Simulation summary

[r2SCAN+U] MgNiZrO4 (space group Pnma): magnetic moment = 0.00 μB/formula unit
[PBEsol] cubic GaIrGe (space group #216): magnetic moment = 0.00 μB per formula unit
[r2SCAN+U] NaPb2PuCl8 (space group P2/m): magnetic moment = 5.00 μB/formula unit
[PBE] orthorhombic Ni2Sc3Si3 (space group #63): total spin moment = 0.00 μB per formula unit
[r2SCAN+rVV10] tetragonal Fe3TiCaP3 (space group #129): total magnetic moment per formula unit = 5.29 μB
[PBEsol] MoWP2O8F2 (space group P-1) (remark: doubtful; another spin order may be lower): total moment μ_tot = 1.03 μB per formula unit
[r2SCAN+rVV10] rhombohedral Ti3CrTe8 (space group #166): net magnetic moment = 0.00 μB/formula unit
[r2SCAN] tetragonal Hf12BaSe8 (space group #123): total spin moment = 0.00 μB per formula unit
[PBE] tetragonal Fe2KAs2 (space group #139) (remark: other calculations of this phase find no net moment): total magnetic moment = 1.73 μB per formula unit
[r2SCAN+U] MgThV2O8 (space group Pc): net magnetic moment = 0.00 μB per formula unit
[r2SCAN+rVV10] monoclinic ZrPu2Rb3Se6 (space group #12): magnetic moment per formula unit = 11.00 μB
[r2SCAN+U+rVV10] tetragonal FeRaBr4 (space group #98): net magnetic moment = 0.00 μB/formula unit
[WC] Nb2RuCo3 (space group P63/mmc) (remark: another spin order may be lower): magnetic moment = 1.48 μB/formula unit
[r2SCAN] IrCo4 (space group I4/m): total moment μ_tot = 8.63 μB per formula unit
[r2SCAN] tetragonal VTiO4 (space group #113) (remark: other calculations of this phase find no net moment): magnetic moment per formula unit = 1.00 μB
[r2SCAN+rVV10] hexagonal CuCs3O3 (space group #176): total moment μ_tot = 0.00 μB per formula unit
[LDA] orthorhombic Sn3Co6V2Ti (space group #71) (remark: another spin order may be lower): net moment per formula unit = 6.75 μB
[r2SCAN+U] monoclinic MoVO5 (space group #8): total magnetic moment = 0.00 μB per formula unit
[PBE] cubic TiInF4 (space group #215) (remark: another spin order may be lower): magnetic moment per formula unit = 1.00 μB
[SCAN+rVV10] triclinic FeCd4OTe3Se (space group #1) (remark: another spin order may be lower): M_tot per f.u. = 4.01 μ_B
[HSEsol] tetragonal LiNi5 (space group #123) (remark: another spin order may be lower): total moment μ_tot = 3.52 μB per formula unit
[r2SCAN] monoclinic AuAgTe (space group #12): net moment per formula unit = 0.00 μB
[r2SCAN] orthorhombic Eu(OH)2·H2O (space group #26) (remark: the magnetic order is undecided): total magnetic moment per formula unit = 7.00 μB
[r2SCAN] trigonal Mo3Sc (space group #156): magnetic moment = 0.00 μB per formula unit
[PBE] trigonal Ni9PtFeMn (space group #156) (remark: another spin order may be lower): magnetic moment per formula unit = 11.90 μB
[PBE+U] monoclinic V2MnSrO8 (space group #11) (remark: another spin order may be lower): total magnetic moment per formula unit = 3.0 μB
[r2SCAN] tetragonal Pb17Hg24Se11 (space group #123): magnetic moment = 0.00 μB per formula unit
[r2SCAN] monoclinic RuNaSiO5 (space group #15): total magnetic moment per formula unit = 0.00 μB
[r2SCAN] tetragonal Al3PtCa (space group #107): magnetic moment = 0.00 μB/formula unit
[r2SCAN+U] CdMnVO4 (space group Imma): net moment per formula unit = 6.00 μB
[rev-vdW-DF2] cubic CoMoNb2 (space group #225) (remark: another spin order may be lower): magnetic moment = 1.08 μB/formula unit
[r2SCAN+rVV10] monoclinic PuTl2O2Cl4 (space group #12): net magnetic moment = 2.00 μB per formula unit